Simulation summary

cubic HfMnRu2 (space group Fm-3m) by DFT-r2SCAN => interband contribution to ε_2 at 0.5 eV 92, interband contribution to ε_2 at 0.75 eV 66, interband contribution to ε_2 at 1 eV 56, interband contribution to ε_2 at 1.25 eV 41, interband contribution to ε_2 at 1.5 eV 26, interband contribution to ε_2 at 2 eV 20